Computed values

| formula | space group | functional | remark | top optical phonon [cm⁻¹] |
|---|---|---|---|---|
| Sc₅Ni₃ | No. 123 | PET-OMat-S (machine-learned potential) | without LO-TO splitting | 249 |